First-principles data

formula	symmetry	functional	remark	net moment per formula unit [μB]
Ag3 Al1 In3	R3̄, no. 148	r²SCAN	-	0.00
Cd1 Cu1 O7 V2	C2, no. 5	AM05	another spin order may be lower	1.00